Computed values

1. monoclinic HfO₂ (#14), Lu-Lu pair (Lu_Hf–Lu_Hf): HSE (remark: the host may rearrange around Lu_Hf–Lu_Hf(+1); a lower state of Lu_Hf–Lu_Hf(+1) may be missing; the host may rearrange around Lu_Hf–Lu_Hf(0)) charge-state transition level (+/0) referenced to the VBM 0.45 eV, charge-state transition level (+/0) under the CBM 5.24 eV
2. NaTl₂PSe₄ (#121): r²SCAN+rVV10 energy separation between the two highest valence bands 0.35 eV
3. BaIn₂Se₂S₂ (#66): r²SCAN+rVV10 second-order elastic constant C11 91.2 GPa, second-order elastic constant C12 18.2 GPa, second-order elastic constant C13 20.0 GPa, second-order elastic constant C22 47.8 GPa, second-order elastic constant C23 19.4 GPa, second-order elastic constant C33 51.7 GPa
4. amorphous silicon barium oxynitride (Si₀.₉Ba₀.₁O₀.₆₇₁N₀.₈₂): r²SCAN+rVV10 (remark: a learned potential made the glass) mass density ρ_m 3.15 g/cm3
5. CoAlF₆ (#148): PET-OMat-S (machine-learned potential) G_Hill 39.26 GPa, E_Hill 85.22 GPa, elastic stiffness coefficient c11 80.78 GPa, elastic stiffness coefficient c12 -18.26 GPa, elastic stiffness coefficient c13 26.71 GPa, elastic stiffness coefficient c33 105.5 GPa
6. ScMgAuIn (#216): r²SCAN D(E_F) 0.31 per eV per atom
7. K3NaCr2Cl9 (P-3m1): r²SCAN+U+rVV10 formation energy relative to the convex hull 39 meV atom⁻¹, crystallographic density D_x 2.55 g/cm3
8. TaMnIr2 (I4/mmm): r²SCAN worst-axis ρ_0λ 52.9 ×10⁻¹⁶ Ω m²
9. VBr₂ (#164): HSE computed VBM–CBM gap 4.1 eV
10. LaIr₂GaSi (#129): HSE computed VBM–CBM gap 0.0 eV
11. BaCaZnP₂ (#36), evaluated at temperature T = 600 K: r²SCAN+rVV10 50% thermal conductivity accumulation frequency 44 cm-1, 90% thermal conductivity accumulation frequency 163 cm-1
12. ZnTi₅Nb₆O₂₆ (#10): r²SCAN crystallographic density D_x 4.31 g/cm3, ΔE vs. competing phases 32 meV atom⁻¹, cohesive energy 6.59 eV per atom
13. La₂RuAuC (#123): r²SCAN compression modulus 103 GPa
14. RbSnH3 (Pnma): r²SCAN average electron effective mass 0.81 m0
15. SrHo₂S₄ (#62): r²SCAN average Sr Bader charge 1.56 e, average Ho Bader charge 1.98 e, average S Bader charge -1.38 e
16. CsHoZnSe₃ (#63), evaluated at temperature T = 300 K: r²SCAN+rVV10 median speed of heat-carrying phonons along the highest-κ direction 1.3 km/s, median lifetime of heat-carrying phonons along the direction of highest thermal conductivity 11 ps
17. V(CO₃)₂ (#14), evaluated at temperature T = 300 K: r²SCAN+U lattice thermal conductivity 3.8 W/m-K, κ_L (isotopically pure) 3.8 W/m-K, lattice thermal conductivity of a polycrystal with 100 nm grains 3.2 W/m-K, thermal diffusivity α (lattice only) 1.7 mm²/s, isochoric heat capacity Cv 2.21 MJ/(m³ K), anharmonic linewidth/frequency (heat-capacity-weighted, %) 2.8
18. amorphous Si₀.₆₈B₀.₁₇La₀.₁₅Ox: r²SCAN+rVV10 (remark: a learned potential made the glass) harmonic specific heat at 500 K 0.783 J/g·K, harmonic specific heat at 600 K 0.834 J/g·K
19. Ir₂Si deposited on Si (110), with S segregation: r²SCAN interface energy -0.40 J/m²
20. Pu₂NiSb₄ (#115): r²SCAN+rVV10 Pu 6d PDOS at E_F (states/eV/Pu atom) 0.20, Pu 5f PDOS at E_F (states/eV/Pu atom) 1.01, Ni 3d PDOS at E_F (states/eV/Ni atom) 0.29, Sb 5s PDOS at E_F (states/eV/Sb atom) 0.011, Sb 5p PDOS at E_F (states/eV/Sb atom) 0.20
21. LiBi₃O₄Br₂ (#38): r²SCAN formation energy relative to the convex hull 0.0 meV atom⁻¹, cohesive energy 3.69 eV per atom, crystallographic density D_x 7.42 g/cm3, energy of formation including the spin-orbit interaction -1.309 eV per atom
22. ZrCuSn₂ (#129): r²SCAN highest phonon frequency ω_max 215 cm-1, mean vibrational frequency 132 cm-1, Debye temperature θ_D from the average phonon frequency 253 K, largest gap in the phonon spectrum 0 cm-1, ZPVE 24.5 meV atom⁻¹, heat capacity per unit mass at constant volume and 298 K 0.245 J/g·K
23. Zn₃Sb₂ (#137), without spin polarization: r²SCAN+rVV10 crystallographic density D_x 6.02 g/cm3, cohesive energy 2.13 eV per atom, DOS at E_F 0.033 per eV per atom; vs measured: Zn3Sb2 (phase not stated): density 6.3 g/cm³
24. Mn₂VO₄ (#8): r²SCAN+U formation energy relative to the convex hull 75 meV atom⁻¹, crystallographic density D_x 4.75 g/cm3
25. C7H6K3N3O4PbS3 (P21/m): r²SCAN+rVV10 per-atom electron population of the occupied C(2p) states 2.3, mean energy of the filled carbon 2p states measured from the valence band edge -4.61 eV, per-atom electron population of the occupied O(2p) states 4.7, mean energy of the filled oxygen 2p states measured from the valence band edge -3.52 eV, per-atom electron population of the occupied N(2p) states 3.7, mean energy of the filled nitrogen 2p states measured from the valence band edge -2.90 eV
26. Hf₂GeP (#194): r²SCAN unsigned quadrupole coupling constant (QCC) of Ge 10.2 MHz, position of the highest-frequency peak in the germanium NQR spectrum 1.70 MHz, electric field gradient V_zz at P 0.52 ×10²¹ V/m², asymmetry parameter of the electric field gradient at P 0.00
27. C (#227), Sn-Sn pair (Sn_C–Sn_C): r²SCAN (remark: Sn_C–Sn_C(0) may not be converged; Sn_C–Sn_C(-2) may not be converged) charge-state transition level (0/2-) referenced to the VBM 3.86 eV
28. Sr₃Pt₂Cu(001) slab (#62): r²SCAN work function Φ 2.9 eV
29. NaSr₂ReO₆ (#14): r²SCAN E_form -2.5 eV per atom
30. GaVO4 (Cmcm), holes: r²SCAN with spin–orbit coupling peak τ-scaled power factor σS²/τ at room temperature under the constraint abs(S) ≥ 100 μV K⁻¹ 6.3 ×10¹⁰ W/(m K² s)
31. Ra3Nb2S7 (I4/mmm): r²SCAN+rVV10 bare conduction-electron plasma energy E_p 2.93 eV, minimum unscreened plasma energy over polarizations 0.27 eV, lowest plasmon energy 1.22 eV, energy width of the transparent range above the plasmon 0.39 eV, percentage of solar radiation absorbed by an opaque slab 63 %, light transmittance τ_v of a 10 nm layer 62 %
32. hexagonal Cr₂AlC (0001)/cubic ZrO₂ (111) interface: r²SCAN+rVV10 (remark: this method failed a lab check: work of separation) work of separation W_sep 2.20 J/m²